{"formula": "Mo₅Al", "sg": "Cmmm, orthorhombic", "xc": "PBEsol", "density of states within about 0.2 eV of the Fermi level [states/eV per atom]": 0.940, "shear modulus (Hill average) [GPa]": 84.68, "Young's modulus (Hill average) [GPa]": 227.7, "Poisson's ratio (Hill average)": 0.344, "longitudinal speed of sound in a polycrystal [km/s]": 6.210, "transverse speed of sound in a polycrystal [km/s]": 3.025}
{"formula": "Sn5GeSi3C", "sg": "Cm", "case": "at 1.5 GPa", "xc": "PBEsol", "density of states within about 0.2 eV of the Fermi level [states/eV per atom]": 0.066}
{"formula": "Pt₂In", "sg": "P6₃/mmc, hexagonal", "case": "with the lattice vectors of Ni₂In", "xc": "AM05", "density of states within about 0.2 eV of the Fermi level [states/eV per atom]": 0.277}
{"formula": "La₄CoBi₂", "sg": "Cmmm, orthorhombic", "xc": "PBEsol", "density of states within about 0.2 eV of the Fermi level [states/eV per atom]": 0.761, "shear modulus (Hill average) [GPa]": 22.74, "Young's modulus (Hill average) [GPa]": 59.33, "energy relative to the I4/mmm structure [meV/atom]": 37.62, "Poisson's ratio (Hill average)": 0.304, "longitudinal speed of sound in a polycrystal [km/s]": 3.114}
{"formula": "Sc4PtCo2Ga", "sg": "R-3m", "xc": "HSE12s", "density of states within about 0.2 eV of the Fermi level [states/eV per atom]": 0.405, "spin polarisation near the Fermi level [%]": 10.83, "largest spin moment on one atom [μB]": 1.959}
{"formula": "CoGaAl₂", "sg": "Cmcm, orthorhombic", "xc": "BEEF-vdW", "density of states within about 0.2 eV of the Fermi level [states/eV per atom]": 0.398}
{"formula": "Zr₂TiZn", "sg": "P4₂/mmc, tetragonal", "case": "with the lattice vectors of Zr₂TiAu", "xc": "MS-B86bl", "density of states within about 0.2 eV of the Fermi level [states/eV per atom]": 1.015}
{"formula": "TiTaMo₂", "sg": "F4̄3m, cubic", "xc": "PBEsol", "density of states within about 0.2 eV of the Fermi level [states/eV per atom]": 1.072, "mean Fermi velocity [10⁵ m/s]": 5.333, "shear modulus (Hill average) [GPa]": 68.76, "Young's modulus (Hill average) [GPa]": 186.5, "elastic constant C11 [GPa]": 334.0, "elastic constant C12 [GPa]": 157.9}